| Formula | Symmetry | Theory | Remark | Result |
|---|---|---|---|---|
| Ac2MgTiS6 | #14 | r2SCAN+rVV10 | - | unit cell volume 450.0 Å³; number of atoms in the cell 20 |
| Al5As4Sb | #166 | PBEsol | - | unit cell volume (hexagonal axes) 574.0 Å³; number of formula units Z 3 |
| RhIn2 | #140 | r2SCAN | doubtful: the cell's symmetry or starting geometry may have kept it from a lower structure | unit-cell volume (Z = 4) 242.8 Å³ |
| TaGeSi | #129 | PET-OMat-S (machine-learned potential) | - | conventional cell volume (Z = 2) 93.79 Å³ |
| Li10Ti3Si2O15 | Cmc21 | r2SCAN | - | conventional cell volume 1261 Å³; number of formula units Z 4 |
| MoVPt2S8 | #3 | rev-vdW-DF2 | - | volume of the conventional unit cell 219.0 Å³; number of atoms in the cell 12; volume per atom 18.25 Å³ |
| Nb2WCo4Ag | Pmmm | PBEsol | - | conventional cell volume (8 atoms) 105.2 Å³ |
| PtCo2 | #227 | BEEF-vdW | - | unit cell volume (24 atoms) 306.5 Å³ |
| ThNiSi | I41md | PBEsol | - | unit cell volume 226.4 Å³; number of formula units Z 4; volume per atom 18.87 Å³ |
| NiSi2 | I4/mmm | PBE | - | unit cell volume 77.08 Å³; number of atoms in the cell 6 |
| K2SeI6 | #14 | r2SCAN+rVV10 | - | unit cell volume (18 atoms) 697.0 Å³ |
| ordered Ba0.5Sr0.5Ni2 | #71 | r2SCAN+rVV10 | - | unit cell volume 244.2 Å³; number of atoms in the cell 12 |
| NaCl·H2O | #51 | r2SCAN+rVV10 | - | cell volume 137.0 Å³; number of formula units Z 2 |
| CoNiAl2 | #123 | SevenNet-0 (machine-learned potential) | - | volume of the conventional unit cell 47.37 Å³; number of formula units Z 1 |
| PdRuGe | #216 | rVV10 | - | unit cell volume (Z = 4) 201.7 Å³ |
| ordered Cs0.5K0.5CoBr3 | #15 | r2SCAN+U+rVV10 | - | cell volume V (40 atoms) 1397 Å³ |
| AlBiSe | #62 | PET-OMat-S (machine-learned potential) | - | volume of the unit cell (12 atoms) 359.5 Å³ |
| dichromium pentoxide | #12 | HSE06 | - | conventional cell volume (14 atoms) 211.1 Å³; volume per atom 15.08 Å³ |
| NbHfV2O8 | #21 | MACE-MPA-0 (machine-learned potential) | - | volume of the unit cell 309.2 Å³; number of atoms in the cell 24 |
| CoCu3 | #139 | r2SCAN | - | volume of the conventional unit cell 92.23 Å³; number of formula units Z 2 |
| MgZnO2 | P4/mmm | vdW-DF-cx | - | cell volume V 39.07 Å³; number of atoms in the cell 4 |
| InSiTe3 | #12 | r2SCAN+D3(BJ) | - | cell volume V 632.5 Å³; number of formula units Z 4 |
| InGaAlAs3 | #44 | PBE | - | unit cell volume 306.1 Å³; number of formula units Z 2 |
| CuO | C2/c | r2SCAN | - | volume of the conventional unit cell (Z = 12) 233.3 Å³ |
| PtAg2CuSn2 | #71 | SevenNet-l3i5 (machine-learned potential) | - | volume of the unit cell 232.2 Å³; number of formula units Z 2 |
| NiTeSe5 | P-1 | r2SCAN+rVV10 | - | volume of the conventional unit cell (28 atoms) 674.2 Å³; volume per atom 24.08 Å³ |
| BeIn15As15Se | #160 | HSEsol | - | volume of the unit cell (hexagonal axes) 2580 Å³; number of formula units Z 3 |
| AlB3As4 | R3m | GFN1-xTB (tight binding) | - | cell volume V (hexagonal axes) 360.7 Å³; number of formula units Z 3 |
| C16H8F4I2N4 | #2 | r2SCAN+rVV10 | - | unit cell volume (34 atoms) 412.4 Å³; volume per atom 12.13 Å³ |
| MnNbBr6 | #162 | rev-vdW-DF2 | - | volume of the conventional unit cell (8 atoms) 228.5 Å³ |
| Y3Mg3PtCuAu | #174 | r2SCAN | - | unit cell volume 195.7 Å³; number of formula units Z 1 |
| CuAu-type copper indium telluride | - | r2SCAN+rVV10 | - | unit-cell volume (Z = 1) 119.4 Å³; volume per atom 29.84 Å³ |